DFT results

At the r2SCAN level, Sc2CrAlC (#123) shows a 2p-projected electron count per C site in the occupied bands of 3.5 and an occupied C 2p band center relative to the Fermi level of -3.19 eV.
According to r2SCAN, LiPt2Al (#139) has a Pt 5d PDOS at E_F (states/eV/Pt atom) of 0.12 and an Al 3p PDOS at E_F (states/eV/Al atom) of 0.22.
According to r²SCAN+rVV10 with HSE06 band edges, a nitrogen substitutional on selenium in SiSeS (#12) (in the growth limit that most favours this defect) (remark: further charges may be stable) has a defect formation energy at mid-gap of 2.28 eV.
According to r²SCAN+U, ZrV(PO4)2 (#12) has an electric field gradient (EFG) V_zz at zirconium nuclei of -9.57 ×10²¹ V/m², a η of the EFG at Zr of 0.44, an unsigned quadrupole coupling constant (QCC) of Zr of 40.7 MHz, a maximum zirconium nuclear quadrupole resonance (NQR) frequency of 11.8 MHz, an electric field gradient (EFG) V_zz at vanadium nuclei of -6.40 ×10²¹ V/m² and a η of the EFG at V of 0.07.
At the r2SCAN level, La5Cu4As4O4Cl2 (#139) shows a plasma frequency of 2.07 eV, a r.m.s. Fermi speed of 4.70 ×10⁵ m/s, a λ × ρ_0 of 57.5 ×10⁻¹⁶ Ω m², a ħω_p,min of 0.02 eV, a ħω_p (max) of 2.54 eV and a product of bulk resistivity and mean free path (ρ_0λ) along the optimal axis of 38.3 ×10⁻¹⁶ Ω m².
According to r2SCAN, the (102) surface of Cu2MgSnS4 (I-42m) (ending in Cu2MgSnS4 over Cu2MgSnS4, from the bulk band edges) has a surface ionization energy of 5.38 eV.
According to r2SCAN, NaNpF4 (#141) has a volume per atom of 14.7 Å³ per atom.
According to r2SCAN, Rb2CoPu3O12 (#166) has a Co–O nearest-neighbor distance of 1.87 Å, a Pu–O nearest-neighbor distance of 1.91 Å and a Rb–O nearest-neighbor distance of 3.21 Å.
At the r2SCAN level, SrCa2AsN (#123) shows an electron effective mass in the ab plane of 0.71 mₑ and a m_e* along c of 0.11 mₑ.
At the r²SCAN with spin–orbit coupling level, NbCoB (#189) shows a cobalt orbital moment m_orb for S ∥ c of 0.037 μ_B and a Co orbital magnetic moment (spin quantization axis along a) of 0.045 μ_B.
According to r2SCAN, Hf2Rh3Zn2 (C2/m) has an absorption cross section per unit volume of a small sphere in water from 400 to 700 nm of 14 μm²/μm³ and an absorption cross section per unit volume of a small sphere in water from 700 to 1350 nm of 5.2 μm²/μm³.
At the r²SCAN+rVV10 level, Cs3NpCl6 (#12) shows a magnetization M of 0.40 μB/atom.